First-principles data

crystal & symmetry & theory & result \\
\hline
Cs3LaF6 & C2/m & r2SCAN & unit-cell volume (Z = 2) 512.2 Å³ \\
HgO & P3221 & HSE06+D3 & conventional cell volume (Z = 3) 103.4 Å³; volume per atom 17.23 Å³ \\
Ga$_{5}$N$_{3}$P$_{2}$ & R-3m & r²SCAN+SOC & cell volume (hexagonal axes, Z = 3) 362.7 Å³ \\
Na$_{3}$TlBr$_{6}$ & P2$_{1}$/c & r²SCAN+rVV10 & conventional cell volume 565.0 Å³; number of formula units Z 2; volume per atom 28.25 Å³ \\
Au$_{2}$MgGeS$_{3}$Se & Cm & HSE06 & unit cell volume (Z = 2) 370.7 Å³ \\
LiMo$_{2}$Te$_{4}$F & P6$_{3}$/mmc & r²SCAN+rVV10 & cell volume V 362.9 Å³; number of atoms in the cell 16 \\
NaNbS$_{2}$ & P6$_{3}$/mmc & r2SCAN & cell volume 142.2 Å³; number of formula units Z 2 \\
Ba$_{2}$TlSbO$_{6}$ & I4/m & SevenNet-0 (machine-learned potential) & unit cell volume (20 atoms) 311.0 Å³; volume per atom 15.55 Å³ \\
K$_{2}$NaLi(SO$_{4}$)$_{2}$ & P3 & r2SCAN & volume of the conventional unit cell 180.9 Å³; number of atoms in the cell 14 \\
WC-type molybdenum phosphide & - & vdW-DF-C09 & unit cell volume (2 atoms) 28.70 Å³; volume per atom 14.35 Å³ \\
Sc2Ti2WAl3 & I-4m2 & r2SCAN & conventional cell volume 277.9 Å³; number of formula units Z 2 \\
B$_{8}$N$_{4}$As$_{3}$P & R3m & GFN1-xTB (tight binding) & unit-cell volume (hexagonal axes, Z = 3) 458.7 Å³ \\
niobium carbide & F-43m & PBE & volume of the unit cell (Z = 4) 114.3 Å³ \\
SrSnN2O8 & C2/m & r2SCAN & cell volume V (Z = 2) 280.2 Å³ \\
Na$_{3}$SbSeS$_{3}$ & R3m & PBE & unit cell volume (hexagonal axes) 595.5 Å³; number of formula units Z 3 \\
Na$_{2}$Sr$_{2}$W$_{3}$O$_{12}$ & R32 & HSE06 & unit cell volume (hexagonal axes, Z = 3) 1203 Å³; volume per atom 21.11 Å³ \\
Zr$_{6}$WPt & I4/mmm & PBEsol & unit cell volume (16 atoms) 319.7 Å³ \\
ScHO$_{2}$ & Cmc2$_{1}$ & MACE-MPA-0+D3(BJ) (machine-learned potential) & volume of the conventional unit cell (Z = 4) 167.1 Å³ \\
La$_{4}$Re$_{6}$O$_{19}$ & I23 & r2SCAN & unit cell volume 742.4 Å³; number of formula units Z 2 \\
AuAlS$_{2}$ & I-42d & PET-OMat-S (machine-learned potential) & cell volume V (Z = 4) 340.6 Å³ \\
HgBi$_{3}$ & Pm-3m & SCAN & cell volume V 118.0 Å³; number of atoms in the cell 4 \\
Cu$_{2}$CdSiO$_{2}$Te$_{2}$ & C2 & r2SCAN & volume of the conventional unit cell (16 atoms) 311.0 Å³ \\
Hf2FeGe & Cmcm & MACE-MPA-0 (machine-learned potential) & cell volume V (Z = 4) 268.3 Å³; volume per atom 16.77 Å³ \\
SnSiO4 & Cmmm & PBE & unit-cell volume 123.9 Å³; number of formula units Z 2 \\